DFT results

Formula	Space group	Method	Result
Ti2TaIr	P4/mmm, #123	PET-MAD-S 1.6 (machine-learned potential)	unit-cell volume (4 atoms) 64.14 Å³
Hf8Zr3	R-3m, #166	r2SCAN	unit-cell volume (hexagonal axes, Z = 3) 748.1 Å³; volume per atom 22.67 Å³
wurtzite indium monoarsenide	P6_3mc, #186	PET-OMAD-S (machine-learned potential)	unit-cell volume (Z = 2) 113.1 Å³
Pb4Se3S	Pm-3m, #221	optB88-vdW	unit-cell volume 238.5 Å³; number of formula units Z 1; volume per atom 29.82 Å³
Ir2BeSi	P4/mmm	r2SCAN	unit-cell volume 47.40 Å³; number of formula units Z 1
SrZnGeSe4	I222	r2SCAN	unit-cell volume 378.3 Å³; number of formula units Z 2; volume per atom 27.02 Å³
WAl5	P6_322, #182	r2SCAN	unit-cell volume (12 atoms) 180.8 Å³
MgIr2Si2	Pmmn, #59	r2SCAN+rVV10+SOC	unit-cell volume 151.6 Å³; number of formula units Z 2